PBEsol gives Pt1 Te1 in P6₃/mmc a unit cell volume of 85.54 Å³, a number of formula units Z of 2 and a volume per atom of 21.38 Å³.

PBE+U predicts that SrVF7 in P21/m has a unit cell volume (18 atoms) of 235.3 Å³.